Calculations on rhombohedral cadmium chloride in R-3m, no. 166 with PBEsol (remark: the highest of several in any direction) yield an ω_LO(Γ) of 231 cm-1.

Calculations on tetragonal ScCoGe in P4/nmm, no. 129 with r2SCAN yield an imaginary part of the interband dielectric function at 3 eV of 12 and an imaginary part of the interband dielectric function at 5 eV of 8.8.

Calculations on monoclinic La5Pd2O12 in C2/m, no. 12 with r2SCAN yield a stiffness matrix element C11 of 239 GPa, a stiffness matrix element C12 of 97.7 GPa, a stiffness matrix element C13 of 105 GPa, a stiffness matrix element C22 of 224 GPa, a stiffness matrix element C23 of 87.8 GPa and a stiffness matrix element C33 of 184 GPa.

Calculations on triclinic CaReBr5Cl in P1, no. 1 with rVV10 (remark: not the ground state) yield a lowest zone-centre optic mode frequency (negative when imaginary) of 28.34 cm-1.

Calculations on AgPt2CoAl4 in Cmmm with SevenNet-l3i5 (machine-learned potential) (remark: doubtful: it relaxed to a cell whose proportions differ from the given one's by over 8%) yield a bulk modulus K of 162 GPa.

Calculations on Sr2CdZnO2Te2 in P3m1 with PBEsol yield a hole eff. mass (directional harmonic avg.) of 0.327 m0, a VRH shear modulus G of 23.39 GPa, a Young's modulus (Voigt–Reuss–Hill average) of 60.62 GPa, a single-crystal elastic constant C11 of 90.83 GPa and a single-crystal elastic constant C12 of 42.87 GPa.

Calculations on monoclinic Cs4AmO4 in C2/m, no. 12 with r2SCAN yield a density of states effective mass for electrons of 4.9 m0, an effective conduction band density of states (300 K) of 2.7e+20 per cm³, an energy separation to the next conduction band of the same spin of 0.31 eV, an exchange splitting between the conduction band minima of the two spin channels of 0.45 eV, an effective mass of a hole (m*_h) of 1.5 m0 and a hole density-of-states effective mass of 3.5 m0.

Calculations on Cd2ZnTe2Se in Cmc21 with r2SCAN with spin–orbit coupling yield an intrinsic a-axis conductivity per unit relaxation time (σ_a/τ) at T = 600 K of 3.6e-05 ×10¹⁸ per Ω m s, an intrinsic a-axis conductivity per unit relaxation time (σ_a/τ) at T = 900 K of 0.0030 ×10¹⁸ per Ω m s, an intrinsic electrical conductivity in the b direction divided by the relaxation time at 600 K of 3.4e-05 ×10¹⁸ per Ω m s, an intrinsic electrical conductivity in the b direction divided by the relaxation time at 900 K of 0.0029 ×10¹⁸ per Ω m s, an intrinsic c-axis conductivity per unit relaxation time (σ_c/τ) at T = 600 K of 3.6e-05 ×10¹⁸ per Ω m s and an intrinsic c-axis conductivity per unit relaxation time (σ_c/τ) at T = 900 K of 0.0031 ×10¹⁸ per Ω m s.

Calculations on tin replacing antimony (Sn_Sb) in rhombohedral BaSb2B2O7 in R32, no. 155 with r2SCAN with HSE06 band edges yield a (0/-) acceptor level above the valence band of 1.46 eV and a (0/-) acceptor level below the conduction band of 2.13 eV.

Calculations on a self-trapped electron polaron in B3 beryllium telluride with r2SCAN (remark: no self-trapped carrier was found) yield a stabilisation energy of the self-trapped state of 0.00 eV.

With PET-OMat-S (machine-learned potential), we obtain for TaGeSb in P4/nmm a lowest zone-centre optic mode frequency (negative when imaginary) of 92.69 cm-1.

With r2SCAN, we obtain for ZnSn4 in I4/mmm a modulus of rigidity (G) of 9.6 GPa, a modulus of elasticity in tension of 27.0 GPa, a Poisson coefficient of 0.41, a density of 6.76 g/cm3, an incompressibility K of 52.5 GPa and a universal anisotropic index of 5.4.

Calculations on tetragonal MnCo4Ga5 in P4/mmm, no. 123 with r2SCAN yield an rms vibrational amplitude of manganese in the c direction at 298 K of 0.070 Å, a r.m.s. amplitude of thermal vibration of Mn transverse to the c-axis at T = 298 K of 0.080 Å, an rms vibrational amplitude of cobalt in the c direction at 298 K of 0.073 Å, a r.m.s. amplitude of thermal vibration of Co transverse to the c-axis at T = 298 K of 0.071 Å, an rms vibrational amplitude of gallium in the c direction at 298 K of 0.068 Å and a r.m.s. amplitude of thermal vibration of Ga transverse to the c-axis at T = 298 K of 0.070 Å.

Calculations on the complex formed by germanium replacing lanthanum and hydrogen at an interstitial site (Ge_La–H_i) in hexagonal lanthanum oxide with r2SCAN yield a metastable (2+/+) double donor level above the valence band of 3.07 eV.

With PBEsol, we obtain for monoclinic Na6AsPS8 in Pm, no. 6 (-1% uniaxial strain along [001]) (remark: doubtful) a conduction-band effective mass of 1.85 m0.

With r2SCAN, we obtain for orthorhombic YRhO3 in Pnma, no. 62 a Pugh's ductility index (B/G) of 2.65, a longitudinal sound velocity of 6.65 km/s, a transverse acoustic velocity of 3.33 km/s, an average elastic wave velocity v_m of 3.74 km/s, a θ_Debye of 494 K and a κ_ph,min of 1.5 W/(m K).

With r2SCAN+rVV10, we obtain for tetragonal Na2HgSiS4 in I-4, no. 82 a net spin moment of 0.00 μB/atom.

Calculations on orthorhombic NbNi2Pd3 in Cmmm, no. 65 with r2SCAN yield an imaginary part of the interband dielectric function at 3 eV of 20 and an imaginary part of the interband dielectric function at 5 eV of 7.8.

In experiments on MgWO4 (P2/c), the density is 6.89 g/cm³. Calculations on cubic magnesium tungstate in F-43m, no. 216 with r2SCAN+U yield a density of 2.88 g/cm3 and a formation energy with respect to competing phases of 113 meV per atom.

With r2SCAN, we obtain for orthorhombic lanthanum indate in Pnma, no. 62 (-2.25% uniaxial strain along [100]) a lowest zone-centre optic mode frequency (negative when imaginary) of 74.39 cm-1, an average ε_∞ of 4.471 and a long-wavelength refractive index n_∞ averaged over polarisation directions of 2.114.

Calculations on a neutral N vacancy in Hf2ZrN4 in I-42d with r2SCAN yield a vacancy-induced change in total magnetic moment of 0.00 μ_B.

With r2SCAN with HSE06 band edges, we obtain for argon at an interstitial site (Ar_i) in 4H-silicon carbide (in the growth that favours it most) a ΔH_f (E_F = E_VBM + E_g/2) of 14.63 eV.

With r2SCAN, we obtain for orthorhombic AgScTiS4 in Imma, no. 74 a silver phonon band centre of 89 cm-1, a scandium phonon band centre of 198 cm-1, a titanium phonon band centre of 176 cm-1 and a sulfur phonon band centre of 246 cm-1.

Calculations on monoclinic Sr2CoScO6 in C2/m, no. 12 with r2SCAN+U yield a μ_0M_s of 0.20 T and a spin polarization ratio at the Fermi level of -99 %.